Calculations on Hf$_3$Mn$_2$In [Cmmm] (lattice parameters set to Hf$_3$Ti$_2$In values) with DFT (r2SCAN) yield a lowest q = 0 optical phonon frequency ν$_{opt}$ (minus sign if imaginary) of 91.78 1/cm.